formula  symmetry  case  method  result
ScInF6  R-3  (10-14) slab, 2 F termination above ScInF2  r2SCAN  E − E_VBM of occupied surface states 1.53 eV; directionally averaged tensile surface stress 0.0 N/m
rynersonite (CaTa2O6)  -  (201) slab, 2 O termination above 2 O and Ca  r2SCAN  E − E_VBM of occupied surface states 0.65 eV; directionally averaged tensile surface stress 1.2 N/m
Rh2O3(II)-type Al2O3  -  (101) slab, O termination above Al  r2SCAN  E − E_VBM of occupied surface states 0.51 eV; bulk CBM minus lowest unoccupied surface-state energy 0.71 eV; directionally averaged tensile surface stress -3.2 N/m
K3Na(SO4)2  P-3m1  (10-10) surface, ending in half a plane of KNa over 2 O  r2SCAN  E − E_VBM of occupied surface states 0.12 eV; directionally averaged tensile surface stress -0.2 N/m
LiAuS  Fddd  (010) slab, S termination above a half-occupied layer of Li and 2 Au  r2SCAN  E − E_VBM of occupied surface states 0.23 eV; directionally averaged tensile surface stress 0.0 N/m
double perovskite Ba2NiMoO6  Fm-3m  (110) slab, 2 O termination above Ba2NiMoO2  r2SCAN+U  E − E_VBM of occupied surface states 0.60 eV; bulk CBM minus lowest unoccupied surface-state energy 0.10 eV; directionally averaged tensile surface stress 0.3 N/m